Calculated properties

r2SCAN predicts that Y6CSe3S2 (C2/m) has an electronic density of states at the Fermi level N(EF) of 0.33 per eV per atom. r2SCAN predicts that Os₄LaAs₁₂ (No. 204) has a bulk modulus of 145 GPa.